First-principles data

compound & space group & method & result & experimental value \\
\hline
titanium(II) sulfide (TiS) & P63/mmc, hexagonal & DFT-PBEsol & third-law entropy at 298.15 K 42.88 J/(mol K) & standard entropy 56.48 J/(mol K) (298 K) \\
ZrBeSi & P63/mmc, hexagonal & PET-OMAD-S (machine-learned potential) & lowest ω_opt(Γ) (< 0 if imaginary) 183.7 cm⁻¹; direction-averaged CLTE at 300 K 6.181 ×10⁻⁶ K⁻¹; linear thermal expansion coefficient perpendicular to the c axis at 300 K 10.71 ×10⁻⁶ K⁻¹; linear expansion coefficient α∥c at 300 K -2.873 ×10⁻⁶ K⁻¹; average Grüneisen parameter at 300 K 1.082; heat capacity at 300 K under constant pressure 58.38 J/(mol K) & - \\